Calculated properties

v2-sregTM run on C1 N1 Sc4 (space group P2/m, #10), neutral N monovacancy, 24-site supercell finished: density of states within about 0.4 eV of the Fermi level = 0.837 states/eV per atom
PET-OMat-S (machine-learned potential) run on ordered In0.75Al0.25As0.875Sb0.125 (space group P3m1, #156) finished: energy of formation = -0.23 eV/atom
DFT (r2SCAN) run on Ba2 Ga6 Ir1 (space group P-3m1, #164) (remark: elastically unstable) finished: elastic constant (C11) = 18.8 GPa, elastic constant (C12) = 39.3 GPa, elastic constant (C13) = 31.7 GPa, elastic constant (C33) = 85.4 GPa, elastic constant (C44) = 30.6 GPa, elastic constant (C14) = -7.1 GPa
r2SCAN + SOC run on LaAgTiO4 (space group P4/nmm), electrons finished: Seebeck coefficient at 300 K (doping 1e+18 per cm³) = -465 μV/K, Seebeck coefficient at 300 K (doping 1e+19 per cm³) = -271 μV/K, Seebeck coefficient at 300 K (doping 1e+20 per cm³) = -105 μV/K
DFT (r2SCAN) run on Cu4 In2 Mn1 Ti1 (space group P4/mmm, #123) finished: states at the Fermi level per eV per atom of its element (Ti 3d) = 1.57, states at the Fermi level per eV per atom of its element (Mn 3d) = 0.34, states at the Fermi level per eV per atom of its element (Cu 3d) = 0.084, states at the Fermi level per eV per atom of its element (In 5s) = 0.018, states at the Fermi level per eV per atom of its element (In 5p) = 0.21
DFT (PBEsol) run on In2 Pd3 W1 (space group P4/mmm, #123) finished: lowest optical phonon at the zone centre (negative if imaginary) = 59.13 cm⁻¹
r2SCAN + SOC run on Ba7 F8 In2 Se6 (space group C2/m, #12) finished: undoped Seebeck coefficient with scattering by density of states (900 K) = -945 μV/K
DFT (r2SCAN) run on As1 Hf1 Mo1 (space group P-62m, #189) finished: plasma energy = 2.4 eV, root mean square Fermi speed = 0.32 ×10⁶ m/s, states of both spins at Fermi level = 0.38 per eV per atom, electron phonon coupling lambda = 0.36, transport electron phonon coupling = 0.36, phonon energy below which half of the transport coupling lies = 18 meV